| formula | space group | theory | result |
|---|---|---|---|
| tetragonal HfTiSn<sub>4</sub> intermetallic | I422, No. 97 | HSE06 | conventional cell volume (12 atoms) 289.9 Å³ |
| platinum | - | PBE | cell volume V (4 atoms) 62.65 Å³; volume per atom 15.66 Å³ |
| tetragonal MgLaAlO<sub>4</sub> (magnesium lanthanum aluminum oxide) | I4mm, No. 107 | r2SCAN | unit cell volume 167.9 Å³; number of formula units Z 2 |
| D023 titanium trialuminide | I4/mmm, No. 139 | r2SCAN | volume of the conventional unit cell 248.8 Å³; number of atoms in the cell 16 |
| tetragonal LiCuInAlS<sub>4</sub> | I-4, No. 82 | r2SCAN+SOC | conventional cell volume (16 atoms) 325.4 Å³ |
| monoclinic Ir<sub>7</sub>Ni intermetallic | C2/m, No. 12 | TPSS | cell volume (Z = 2) 223.1 Å³ |
| tetragonal Eu<sub>2</sub>Zn<sub>7</sub>Al intermetallic | P-4m2, No. 115 | SevenNet-0 (machine-learned potential) | unit cell volume (Z = 1) 196.8 Å³ |
| monoclinic TlY<sub>2</sub>BiTa<sub>2</sub>O<sub>12</sub> | P2/c, No. 13 | r2SCAN | volume of the unit cell 461.9 Å³; number of atoms in the cell 36; volume per atom 12.83 Å³ |
| NaMnAs | P4/nmm | PBE | unit cell volume (6 atoms) 119.7 Å³ |
| monoclinic Mg<sub>2</sub>PbSe<sub>3</sub> (magnesium lead selenide) | C2/m, No. 12 | PBEsol | unit cell volume 275.3 Å³; number of formula units Z 2 |
| trigonal Li<sub>2</sub>SnSTe<sub>2</sub> | P3m1, No. 156 | MACE-MPA-0 (machine-learned potential) | unit cell volume (6 atoms) 145.3 Å³ |
| monoclinic HfTaTe<sub>4</sub> (hafnium tantalum telluride) | P2/m, No. 10 | PBE+D3(BJ) | unit cell volume (6 atoms) 159.4 Å³ |
| monoclinic Ag<sub>4</sub>PdNiSn<sub>2</sub> intermetallic | Pm, No. 6 | MACE-MPA-0 (machine-learned potential) | cell volume 142.2 Å³; number of formula units Z 1; volume per atom 17.78 Å³ |
| orthorhombic WMoRuNi intermetallic | Pmm2, No. 25 | r2SCAN | volume of the unit cell 55.77 Å³; number of atoms in the cell 4; volume per atom 13.94 Å³ |
| Mn16O31 | Fmm2 | r2SCAN+U | cell volume V (Z = 4) 1794 Å³ |
| tetragonal HfZr<sub>2</sub>Ti<sub>2</sub>N<sub>5</sub> (hafnium zirconium titanium nitride) | I4/mmm, No. 139 | SevenNet-0 (machine-learned potential) | unit cell volume (20 atoms) 224.4 Å³ |